{"formula": "BN", "sg": "P-6m2", "xc": "DFT-LDA", "unit-cell volume (4 atoms) [Å³]": 34.27}